Calculated properties

* AlCu2Pt in I-4m2: LDA (remark: doubtful: it includes the strain energy of another functional's geometry) formation energy per atom -0.48 eV/atom
* F12V5 in C2/m: r²SCAN+U crystallographic density D_x 3.72 g/cc, signed distance to the hull of all other phases (positive above) 22 meV per atom
* Co3Si2Y in Imma, non-spin-polarized: r²SCAN crystallographic density D_x 6.70 g/cc, energy of cohesion 5.21 eV/atom, total DOS at the Fermi energy 0.28 per eV per atom
* K4Al3Si3O12Cl in P-43n: r²SCAN crystallographic density D_x 2.28 g/cc, signed distance to the hull of all other phases (positive above) 3 meV per atom, energy of cohesion 5.72 eV/atom